Computed values

Sr4SeS3 (space group C2/m), Co on Sr's site, site 4i at 0.37 0 0.13 by HSE06 => (3+/0) level relative to the valence band maximum 0.19 eV, (3+/0) level's depth below the conduction band minimum 3.08 eV, (0/-) level relative to the valence band maximum 2.23 eV, (0/-) level's depth below the conduction band minimum 1.04 eV
tetragonal O6 Pb2 Ti1 Zr1 (space group #99), Al dopant on a Zr site (AlZr) by HSE06 => (+/-) level relative to the valence band maximum 0.37 eV, (+/-) level's depth below the conduction band minimum 3.11 eV
schafarzikite-type MgSb₂O₄, Te dopant on a Sb site (TeSb) by DD-RSH-CAM (remark: further charges may be stable) => (+/-) level relative to the valence band maximum 3.36 eV, (+/-) level's depth below the conduction band minimum 0.90 eV, (-/3-) level relative to the valence band maximum 4.06 eV, (-/3-) level's depth below the conduction band minimum 0.20 eV
monoclinic As2Se3 (space group P21/c), interstitial Ni by HSE06 (remark: further charges may be stable) => (2+/+) level relative to the valence band maximum 0.53 eV, (2+/+) level's depth below the conduction band minimum 1.54 eV, (+/0) level relative to the valence band maximum 1.37 eV, (+/0) level's depth below the conduction band minimum 0.70 eV
NdSF (space group P4/nmm), P on S's site by r2SCAN with HSE06 band edges (remark: 4f levels left out) => (3+/+) level relative to the valence band maximum 0.79 eV, (3+/+) level's depth below the conduction band minimum 1.37 eV, (+/0) level relative to the valence band maximum 1.27 eV, (+/0) level's depth below the conduction band minimum 0.88 eV, (0/-) level relative to the valence band maximum 1.36 eV, (0/-) level's depth below the conduction band minimum 0.79 eV
K3Na2SnP3 (space group Cmce), interstitial P by r2SCAN+rVV10 with HSE06 band edges (remark: further charges may be stable) => (2+/+) level relative to the valence band maximum 0.15 eV, (2+/+) level's depth below the conduction band minimum 1.68 eV, (0/-) level relative to the valence band maximum 1.50 eV, (0/-) level's depth below the conduction band minimum 0.32 eV
tetragonal O1 S1 Zn2 (space group #122), F dopant on a S site (FS) by DD-RSH-CAM => (+/0) level relative to the valence band maximum 3.31 eV, (+/0) level's depth below the conduction band minimum 0.03 eV
fischesserite (Ag₃AuSe₂), H interstitial (Hᵢ) by r2SCAN with HSE06 band edges => (+/0) level relative to the valence band maximum 0.88 eV, (+/0) level's depth below the conduction band minimum 0.01 eV
triclinic O14 Pb5 Ti5 (space group #1), H interstitial (Hᵢ) by r2SCAN with HSE06 band edges (remark: further charges may be stable) => (+/0) level relative to the valence band maximum 1.22 eV, (+/0) level's depth below the conduction band minimum 0.16 eV
tetragonal Ga4 Ge1 Sb2 Te1 (space group #121), Cr dopant on a Ga site (CrGa) by r2SCAN+rVV10 with HSE06 band edges => (0/-) level relative to the valence band maximum 0.45 eV, (0/-) level's depth below the conduction band minimum 0.47 eV
CaMg2As2 (space group P-3m1), Li on Ca's site by HSE06 => (0/-) level relative to the valence band maximum 0.03 eV, (0/-) level's depth below the conduction band minimum 1.88 eV
rutile GeO₂ (space group #136), oxygen–germanium divacancy (VO–VGe) by r²SCAN (remark: v_Ge–v_O can rearrange into a lower defect) => (-/2-) level relative to the valence band maximum 0.77 eV
monoclinic Cd2 O17 P6 (space group #14), F dopant on an O site (FO), at (0.27, 0.01, 0.34) on a 4e lattice site by DD-RSH-CAM (remark: By its imaginary polar vibration the perfect crystal would distort at 0 K, and these numbers are for the undistorted form) => (+/-) level relative to the valence band maximum 6.52 eV, (+/-) level's depth below the conduction band minimum 3.04 eV
orthorhombic Ba2 N3 V1 (space group #64), K dopant on a Ba site (K_{Ba}), 8f site at (0, 0.06, 0.15) by DD-RSH-CAM (remark: further charges may be stable) => (0/-) level relative to the valence band maximum 0.56 eV, (0/-) level's depth below the conduction band minimum 2.28 eV
chalcopyrite MgGeAs₂, Al dopant on a Mg site (AlMg) by HSE06 (remark: further charges may be stable) => (+/0) level relative to the valence band maximum 1.52 eV, (+/0) level's depth below the conduction band minimum 0.01 eV
monoclinic P2 S7 (space group #14), H interstitial (Hᵢ) by r2SCAN+rVV10 with HSE06 band edges => (+/-) level relative to the valence band maximum 1.48 eV, (+/-) level's depth below the conduction band minimum 1.48 eV
tetragonal Cd1 Mg1 Se4 Zn2 (space group #121), Al dopant on a Zn site (AlZn) by r2SCAN+rVV10 with HSE06 band edges => (+/0) level relative to the valence band maximum 2.40 eV, (+/0) level's depth below the conduction band minimum 0.03 eV
monoclinic As3 Sb1 Si2 Zn2 (space group #5), O dopant on an As site (OAs), on the 4c site with fractional coordinates (0.25, 0.27, 0.74) by HSE06 => (+/-) level relative to the valence band maximum 0.91 eV, (+/-) level's depth below the conduction band minimum 0.47 eV
tetragonal ordered Hf₀.₅Ti₀.₅O₂ (space group #119), O vacancy (VO), at (0, 0, 0.21) on a 4e lattice site by HSE06 (remark: further charges may be stable; By its imaginary polar vibration the perfect crystal would distort at 0 K, and these numbers are for the undistorted form) => (2+/+) level relative to the valence band maximum 3.50 eV, (2+/+) level's depth below the conduction band minimum 0.26 eV
cubic Sc2O3 (space group Ia-3), interstitial Cr by HSE06 (remark: further charges may be stable) => (4+/3+) level relative to the valence band maximum 0.21 eV, (4+/3+) level's depth below the conduction band minimum 5.51 eV, (3+/+) level relative to the valence band maximum 3.50 eV, (3+/+) level's depth below the conduction band minimum 2.21 eV, (+/0) level relative to the valence band maximum 5.05 eV, (+/0) level's depth below the conduction band minimum 0.67 eV
Bi2P4O13 (space group C2/c), O vacancy, site 8f at 0.11 0.49 0.39 by DD-RSH-CAM => (2+/0) level relative to the valence band maximum 4.62 eV, (2+/0) level's depth below the conduction band minimum 3.59 eV, (0/-) level relative to the valence band maximum 6.05 eV, (0/-) level's depth below the conduction band minimum 2.15 eV, (-/2-) level relative to the valence band maximum 7.49 eV, (-/2-) level's depth below the conduction band minimum 0.71 eV
orthorhombic Cd1 Mg2 S2 Se1 (space group #36), Cd vacancy (VCd) by r2SCAN+rVV10 with HSE06 band edges => (2+/0) level relative to the valence band maximum 1.10 eV, (2+/0) level's depth below the conduction band minimum 2.33 eV, (0/-) level relative to the valence band maximum 1.23 eV, (0/-) level's depth below the conduction band minimum 2.21 eV, (-/2-) level relative to the valence band maximum 1.68 eV, (-/2-) level's depth below the conduction band minimum 1.76 eV
trigonal Mg2 S3 Sr1 (space group #164), H interstitial (Hᵢ) by r2SCAN with HSE06 band edges => (+/-) level relative to the valence band maximum 2.08 eV, (+/-) level's depth below the conduction band minimum 1.45 eV
triclinic ordered Hf₀.₂₅Ti₀.₇₅O₂ (space group #2), Al dopant on a Hf site (AlHf) by DD-RSH-CAM => (+/-) level relative to the valence band maximum 1.91 eV, (+/-) level's depth below the conduction band minimum 2.96 eV